Q: What does MACE-MPA-0 (machine-learned potential) give for Fe₄Y₃LaC₄ in I4mm?
A: The lowest optical phonon frequency at Γ (imaginary shown as negative) is 69.50 cm-1.

Q: What does r2SCAN+rVV10 shifted to the HSE06 gap give for TlFr₂AsCl₆ in Fm3̄m?
A: The refractive index n (λ → ∞) is 2.18, the ε_inf is 4.74, the real refractive index (589 nm) is 2.51, the lowest photon energy with direct absorption coefficient α_dir ≥ 1 μm⁻¹ is 1.93 eV, the computed absorption edge offset above Eg is 0.02 eV and the lowest photon energy with direct absorption coefficient α_dir ≥ 10 μm⁻¹ is 2.72 eV.

Task: estimate the PET-MAD-S 1.6+D3(BJ) (machine-learned potential) result for Ga₂CuAuTe₄ in I4̄2m.
Answer: E_f -0.28 eV per atom

Task: estimate the r2SCAN+rVV10 result for TlGaI4 in P21/c.
Answer: closest Ga–I contact distance 2.56 Å and closest Tl–I contact distance 3.50 Å

Q: What does SCAN0 give for Li2HgSiS3Se in Cm (Cm order with 50% unlike pairs)?
A: The computed VBM–CBM gap is 3.95 eV.

Q: What does r2SCAN give for Ir₄CoSc₅ in P4/mmm?
A: The orbital-resolved DOS at EF for Sc 3d (eV⁻¹ per Sc atom) is 0.13, the orbital-resolved DOS at EF for Co 3d (eV⁻¹ per Co atom) is 0.18 and the orbital-resolved DOS at EF for Ir 5d (eV⁻¹ per Ir atom) is 0.15.

Q: What does optB86b-vdW give for Zn₄Ru in I4/m?
A: The electronic DOS in a window of about ±0.4 eV centered on the Fermi energy is 0.384 states/eV per atom.

Task: estimate the r2SCAN+rVV10 result for an AgScSe₂(0001)/Pd₃P₂S₈(0001) stack.
Answer: W_sep 0.31 J/m2, shortest nearest-neighbour distance across the interface 2.59 Å and interface dipole (ID) -0.61 eV

Task: estimate the r2SCAN result for Zn₃AuPt₂Zr₃ in P6̄2m.
Answer: imaginary dielectric function ε2 (interband only) at 3 eV 12 and imaginary dielectric function ε2 (interband only) at 5 eV 9.2

Task: estimate the r2SCAN result for TiTaSnC in P-6m2.
Answer: ρ × λ (worst axis) 31.7 ×10⁻¹⁶ Ω m²

Q: What does r2SCAN give for Cu3TeS3Br in R3m?
A: The E above hull is 53 meV atom⁻¹, the cohesive energy (E_coh) is 3.25 eV per atom, the crystallographic density Dx is 4.98 g/cm³ and the SOC-corrected formation energy is -0.230 eV per atom.

Q: What does r2SCAN+rVV10 with HSE06 band edges give for interstitial Se (Seᵢ) in SiAs₄Se₈ in F4̄3m (in the growth regime where the defect forms most readily)?
A: The formation energy ΔEf with the Fermi level at the center of the bandgap is 1.67 eV.

Q: What does HSE06 give for GaNaTe₃ in Pnma?
A: The computed VBM–CBM gap is 1.39 eV.

Q: What does mBEEF give for a (10-10) film of Ca3PtAl3Sn2 (about 12 Å thick (on the ordered crystal's own axes), with Sr for the outermost Ca)?
A: The E_vac − EF is 2.91 eV.

Task: estimate the r2SCAN+D4 result for NaH₂I in P2₁/m (remark: doubtful).
Answer: harmonic average of the effective mass of holes over crystal directions 1.304 mₑ

Q: What does PBEsol give for Sn₂Ag in Fm3̄m (-1.6% (111) biaxial strain)?
A: The electronic DOS in a window of about ±0.2 eV centered on the Fermi energy is 0.476 states/eV per atom and the half-trace of the in-plane stress tensor (compression negative) is 0.312 GPa.